triclinic PtF3 (space group P-1, No. 2); r2SCAN+rVV10; cell volume V (Z = 4): 217.3 Å³
orthorhombic CuBiTe2 (space group Pnma, No. 62); MACE-MPA-0 (machine-learned potential); unit cell volume (16 atoms): 489.1 Å³; volume per atom: 30.57 Å³
tetragonal Sr3ZnN2O (space group P4/mmm, No. 123); vdW-DF3-opt1; unit cell volume: 126.0 Å³; number of formula units Z: 1
stannite Cu2ZnSiSe4; r2SCAN+rVV10; unit cell volume (Z = 2): 333.4 Å³